Ta2Sn intermetallic (space group I4/mmm) by GGA-PBEsol => elastic Debye temperature θD 315.2 K
Y2MgGa9 intermetallic (space group P4/mmm) by r²SCAN => DOS at EF 0.38 per eV per atom
vertical Mo0.5W0.5Se2/MoSeS heterostructure of monolayers by r2SCAN+rVV10 with HSE06 band edges => conduction band offset ΔEc (positive if lower in MoSeS) 0.653 eV
SrLaAgSi3 (strontium lanthanum silver silicide) (space group Fmmm) by r²SCAN => nearest-neighbour spacing d(Si–Si) 2.35 Å, shortest Ag–Si distance 2.50 Å, shortest La–Si distance 3.21 Å, shortest Sr–Ag distance 3.31 Å
KTl2CuCl5 (space group I4cm) by r2SCAN+U+rVV10 => atomic volume 26 Å^3/atom
La2CoAgGa intermetallic (space group P21/m) by r²SCAN => stiffness coefficient c44 17.6 GPa, stiffness coefficient c55 12.9 GPa, stiffness coefficient c66 21.6 GPa, stiffness coefficient c15 7.3 GPa, stiffness coefficient c25 9.1 GPa, stiffness coefficient c35 12.6 GPa
LaAu4 intermetallic (space group I4/mmm) by HSE06 => lowest zone-center optical phonon frequency (negative if imaginary) 15.03 1/cm
Mg2TlIn intermetallic (space group R-3m) by r²SCAN => ρ × λ (worst axis) 12.9 ×10⁻¹⁶ Ω m²
BaRh2Sn intermetallic (space group R-3m) by r²SCAN => calculated energy gap 0.0 eV
RbH2PO3 (space group P21/c), O vacancy, site 4e at 0.33 0.13 0.76 by HSE06 => (2+/0) defect level above the top of the valence band 3.05 eV, (2+/0) defect level below the bottom of the conduction band 5.04 eV
SnTeO4 (space group P21/c) by the learned potential PET-MAD, at its own relaxed structure and not DFT's => MLIP-relaxed volume 15.46 Å^3/atom, MLIP formation energy (MLIP-relaxed structures) -1.332 eV atom⁻¹, energy relative to competing phases from a machine-learning potential at its own optimized geometries 115 meV per atom
NaTl2Cr3F12 (sodium thallium chromium fluoride) (space group C2/m) by r2SCAN+U shifted to the HSE06 gap => nb(589 nm) 1.61, real part of the refractive index at 589 nm with the electric field 3° off the a axis 1.61, n (λ = 589 nm, E nearly ⊥ ab) 1.64
YCuS2 (space group P2/m) by r²SCAN => cell parameter a 6.159 Å, lattice constant b 3.905 Å, lattice parameter c 6.793 Å, density ρ 4.402 g cm⁻³, average nearest-neighbour interatomic distance 2.423 Å, conventional unit cell angle β 90.41 deg
Hg2ZnS3 (mercury zinc sulfide) (space group Cmc21) by r²SCAN => dν/dP of the highest-wavenumber mode 7.8 cm-1/GPa, mode Grüneisen parameter γ(ω_max) 1.60, minimum phonon Gruneisen parameter with a low-frequency cutoff of 50 cm-1 0.0, bulk modulus (K) 64 GPa
Hg2BrF3 (space group C2/m) by r2SCAN+rVV10 shifted to the HSE06 gap => calculated absorption onset energy minus bandgap 0.28 eV, lowest photon energy with direct absorption coefficient α_dir ≥ 10 μm⁻¹ 3.95 eV, direct absorption coefficient at 589 nm 0.00 per μm, limiting efficiency of a 0.5-micrometre-thick solar cell based on the direct absorption spectrum 7.4 %
ScMgNi2 intermetallic (space group P4/mmm) by r²SCAN => 3d-projected local density of states at the Fermi level per eV per scandium atom 0.48, 3d-projected local density of states at the Fermi level per eV per nickel atom 0.51